Computed values

Formula  Symmetry  Case  Functional  Calculated min. direct gap [eV]
Sn₃Si₂GeN₈  Cm  at 10 GPa  LDA  1.598
InB₂P₂As  P3m1  (112̄0) surface, 5.2 Å film  HISS  0.937
GaSF  P3m1  at 2 GPa  GW (G₀W₀@r2SCAN)  5.514
SeO2  Pmc21  at 4 GPa  B1WC  5.425